First-principles data

Nd2Co3Al5 [Ibam] was studied in DFT-PBE, where its cell volume V (Z = 4) equals 696.4 Å³.
In2SnTe2 [C2/m] was studied in r²SCAN+rVV10, where its unit cell volume equals 658.2 Å³, its number of formula units Z equals 4 and its volume per atom equals 32.91 Å³.
Within DFT-HSE06, Co2VGa [Fm-3m] is found to have a unit-cell volume of 198.7 Å³, a number of formula units Z of 4 and a volume per atom of 12.42 Å³.
fcc Ca was studied in LAK, where its cell volume V equals 172.2 Å³ and its number of atoms in the cell equals 4.